Computed values

At the DFT-r2SCAN level, N$_3$I (#11) shows a cell volume (8 atoms) of 186.1 Å³ and a volume per atom of 23.26 Å³.
According to DFT-r2SCAN, Pd$_2$AgSb (#123) has a cell volume (4 atoms) of 69.04 Å³.
According to DFT-r2SCAN, Hf$_2$GaC (#194) has a cell volume of 129.7 Å³ and a number of atoms in the cell of 8.
According to DFT-HSE06, TaCo2Al (Fm-3m) has a cell volume of 209.5 Å³ and a number of atoms in the cell of 16.
At the PET-OMat-S+D3(BJ) (machine-learned potential) level, Ga$_2$S$_3$ (#164) shows a cell volume (Z = 1) of 93.59 Å³.
According to r2SCAN+rVV10, C$_2$H$_3$KN$_{10}$O$_3$ (#14) has a cell volume (Z = 4) of 853.5 Å³ and a volume per atom of 11.23 Å³.
At the DFT-PBEsol level, YTaN$_2$ (#194) shows a cell volume (8 atoms) of 94.59 Å³ and a volume per atom of 11.82 Å³.
At the DFT-r2SCAN level, Ti$_3$Nb$_2$CN$_4$ (#164) shows a cell volume of 100.5 Å³ and a number of atoms in the cell of 10.
At the HISS level, Sc4Au2ZnAl (R-3m) shows a cell volume (hexagonal axes, 24 atoms) of 463.9 Å³.
At the rVV10 level, ZrTe$_2$ (#166) shows a cell volume (hexagonal axes) of 857.6 Å³ and a number of atoms in the cell of 27.
At the DFT-r2SCAN level, LiMn$_4$AsS$_3$ (#156) shows a cell volume of 182.4 Å³, a number of atoms in the cell of 9 and a volume per atom of 20.27 Å³.
According to DFT-r2SCAN, Mg$_3$Mn$_2$HgSe$_6$ (#156) (remark: not the ground state) has a cell volume of 319.6 Å³, a number of formula units Z of 1 and a volume per atom of 26.63 Å³.
At the DFT (LDA) level, Cd2Sn2P3Sb (C2) shows a cell volume of 421.2 Å³ and a number of atoms in the cell of 16.
At the BEEF-vdW level, Rb$_2$NaKH$_4$ (#65) shows a cell volume of 387.6 Å³, a number of formula units Z of 2 and a volume per atom of 24.22 Å³.
According to DFT-PBEsol, TaPt$_3$ (#139) has a cell volume of 246.6 Å³ and a number of formula units Z of 4.
According to TPSS, GaInN2 (R-3m) has a cell volume (hexagonal axes) of 134.7 Å³ and a number of atoms in the cell of 12.